r²SCAN predicts that stannite GaZn₂CuSe₄ (I-42m, no. 121) has a gap slope with pressure of 71.7 meV/GPa, a calculated gap slope with log volume of -4.83 eV, a calculated least direct gap slope with log volume of -4.83 eV and a hydrostatic bulk modulus of 67.4 GPa.
r2SCAN+rVV10 predicts that C₁₅H₁₃N₃O₂ (P-1, no. 2) has a gap slope with pressure of -55.2 meV/GPa, a calculated gap slope with log volume of 0.62 eV, a calculated least direct gap slope with log volume of 0.60 eV and a hydrostatic bulk modulus of 11.2 GPa.
r²SCAN gives β-Na₂PO₃F a gap slope with pressure of 87.4 meV/GPa, a calculated gap slope with log volume of -3.85 eV, a calculated least direct gap slope with log volume of -3.78 eV and a hydrostatic bulk modulus of 44.1 GPa.
r²SCAN gives lead chloride hydroxide (Pnma, no. 62) a gap slope with pressure of -14.4 meV/GPa, a calculated gap slope with log volume of 0.48 eV, a calculated least direct gap slope with log volume of -0.15 eV and a hydrostatic bulk modulus of 33.2 GPa.
r2SCAN+rVV10 gives C14H10CoN6O4 (Cc) a gap slope with pressure of -34.9 meV/GPa, a calculated gap slope with log volume of 0.70 eV, a calculated least direct gap slope with log volume of 0.62 eV, a log moment slope with log volume of -0.01 and a hydrostatic bulk modulus of 20.2 GPa.
r2SCAN+rVV10 predicts that TlCs₂Cl₅ (Pnma, no. 62) has a gap slope with pressure of 18.7 meV/GPa, a calculated gap slope with log volume of -0.36 eV, a calculated least direct gap slope with log volume of -0.47 eV and a hydrostatic bulk modulus of 19.3 GPa.
r²SCAN gives triclinic europium(III) borate a gap slope with pressure of 27.9 meV/GPa, a calculated gap slope with log volume of -2.12 eV, a calculated least direct gap slope with log volume of -2.22 eV, a log moment slope with log volume of 0.13 and a hydrostatic bulk modulus of 75.7 GPa.
r²SCAN predicts that SnMg₃SrN₄ (Cm, no. 8) has a gap slope with pressure of 31.6 meV/GPa, a calculated gap slope with log volume of -3.35 eV, a calculated least direct gap slope with log volume of -3.45 eV and a hydrostatic bulk modulus of 106 GPa.
r2SCAN+rVV10 gives K2PtTe2 (Immm) a gap slope with pressure of 4.9 meV/GPa, a calculated gap slope with log volume of -0.13 eV, a calculated least direct gap slope with log volume of -0.73 eV and a hydrostatic bulk modulus of 26.7 GPa.
r²SCAN gives Sr(ClO3)2 (Fdd2) a gap slope with pressure of -1.2 meV/GPa, a calculated gap slope with log volume of 0.05 eV, a calculated least direct gap slope with log volume of 0.08 eV and a hydrostatic bulk modulus of 41.8 GPa.
r2SCAN+rVV10 predicts that Ba7B4S13 (C2/c) has a gap slope with pressure of -51.9 meV/GPa, a calculated gap slope with log volume of 1.97 eV, a calculated least direct gap slope with log volume of 1.76 eV and a hydrostatic bulk modulus of 37.9 GPa.
r²SCAN predicts that RuCaO₄F (C2/m, no. 12) has a gap slope with pressure of 17.3 meV/GPa, a calculated gap slope with log volume of -0.51 eV, a calculated least direct gap slope with log volume of -0.34 eV, a log moment slope with log volume of 0.06 and a hydrostatic bulk modulus of 29.7 GPa.